Simulation summary

Task: estimate the PET-OMAD-S (machine-learned potential) result for tetragonal Ti₂Ta₂GeSi (P4mm).
Answer: conventional cell volume (6 atoms) 93.42 Å³

Q: What does r²SCAN give for monoclinic HfGe₂SiO₈ (P2/m)?
A: The unit cell volume (12 atoms) is 116.3 Å³.

Task: estimate the SevenNet-0 (machine-learned potential) result for cubic trichromium silicide (Pm-3n).
Answer: conventional cell volume 92.21 Å³, number of atoms in the cell 8 and volume per atom 11.53 Å³

Task: estimate the r²SCAN result for monoclinic Ge₁₃Si₁₈P (Pm).
Answer: volume of the conventional unit cell 672.0 Å³, number of atoms in the cell 32 and volume per atom 21.00 Å³

Task: estimate the r²SCAN result for ScZrNi2Pb2 (I-42d).
Answer: unit cell volume (Z = 4) 479.3 Å³

Q: What does PBEsol give for ZrGeSi4N8 (Pm)?
A: The volume of the unit cell (14 atoms) is 166.6 Å³.

Task: estimate the r²SCAN result for YPt3Sn (I4mm).
Answer: unit cell volume 201.9 Å³, number of formula units Z 2 and volume per atom 20.19 Å³

Q: What does LDA give for AuCuBr6 (R-3)?
A: The unit cell volume (hexagonal axes) is 587.1 Å³, the number of atoms in the cell is 24 and the volume per atom is 24.46 Å³.

Q: What does r²SCAN+rVV10 give for tetragonal Zn₄MgS₅ (I-4)?
A: The unit cell volume is 398.8 Å³, the number of atoms in the cell is 20 and the volume per atom is 19.94 Å³.

Q: What does r²SCAN give for cubic WV (Pm-3m)?
A: The volume of the unit cell (2 atoms) is 28.80 Å³.

Task: estimate the r²SCAN result for Dy3CoGaSe7 (P63).
Answer: cell volume (24 atoms) 558.7 Å³

Q: What does PET-OMAD-S+D3(BJ) (machine-learned potential) give for tetragonal Ba₄AsTe₂Br (I4/mmm)?
A: The cell volume (Z = 2) is 609.4 Å³.

Task: estimate the HSE06 result for rutile-type ZrO2 (P42/mnm).
Answer: volume of the unit cell 76.50 Å³ and number of formula units Z 2

Q: What does r²SCAN give for rhombohedral magnesium metagermanate (R3c)?
A: The conventional cell volume (hexagonal axes, 30 atoms) is 283.5 Å³.

Task: estimate the r²SCAN+U result for monoclinic Pd₂NiO₃ (C2/c).
Answer: volume of the unit cell 283.7 Å³ and number of formula units Z 4

Task: estimate the GFN1-xTB (tight binding) result for Ge3Si5 (Cm).
Answer: unit cell volume 365.7 Å³, number of formula units Z 2 and volume per atom 22.86 Å³

Task: estimate the HISS result for orthorhombic Hg₃ZnS₄ (Amm2).
Answer: unit cell volume 401.0 Å³, number of atoms in the cell 16 and volume per atom 25.06 Å³

Q: What does PET-OMat-S (machine-learned potential) give for NiAs-type vanadium phosphide (P6₃/mmc)?
A: The unit cell volume is 53.07 Å³, the number of atoms in the cell is 4 and the volume per atom is 13.27 Å³.

Q: What does HSE06 give for monoclinic GaInMo₂O₆ (Pm)?
A: The volume of the conventional unit cell is 131.9 Å³ and the number of atoms in the cell is 10.

Task: estimate the PBE+D3(BJ) result for CuAu-I ordered InGaAs2 (P-4m2).
Answer: conventional cell volume (4 atoms) 102.7 Å³

Task: estimate the RPBE result for B1 scandium mononitride.
Answer: cell volume V 93.48 Å³ and number of atoms in the cell 8

Q: What does MS0 give for hexagonal Ru₃Mo (P6₃/mmc)?
A: The volume of the unit cell (Z = 2) is 110.9 Å³.

Task: estimate the r²SCAN+U result for monoclinic MoWO₆ (P2₁/c).
Answer: unit-cell volume 428.5 Å³ and number of formula units Z 4

Q: What does MACE-MPA-0 (machine-learned potential) give for orthorhombic Sn₂Pb₂SSe₃ (Pmm2)?
A: The unit-cell volume is 227.3 Å³ and the number of atoms in the cell is 8.

Task: estimate the PET-OMat-S (machine-learned potential) result for Tb2BiO2 (I4/mmm).
Answer: conventional cell volume (Z = 2) 207.9 Å³ and volume per atom 20.79 Å³

Task: estimate the r²SCAN+rVV10 result for AgLuS2 (R-3m).
Answer: cell volume (hexagonal axes, 12 atoms) 244.1 Å³

Q: What does r²SCAN+rVV10 give for tetragonal Bi₂Nb₆O (P-4m2)?
A: The unit cell volume is 161.5 Å³ and the number of formula units Z is 1.

Task: estimate the PBEsol result for zircon lutetium orthovanadate.
Answer: unit-cell volume (24 atoms) 303.2 Å³

Q: What does GFN1-xTB (tight binding) give for trigonal Si₂CGe (P3m1)?
A: The unit cell volume is 66.46 Å³ and the number of atoms in the cell is 4.

Task: estimate the r²SCAN result for orthorhombic PbSnMgTe₃ (Imm2).
Answer: unit-cell volume (12 atoms) 377.0 Å³

Task: estimate the r²SCAN+rVV10 result for orthorhombic aluminum arsenite (Pnma).
Answer: cell volume (Z = 4) 195.6 Å³

Task: estimate the r²SCAN result for orthorhombic FeSbS (Pbca).
Answer: unit cell volume 391.4 Å³ and number of formula units Z 8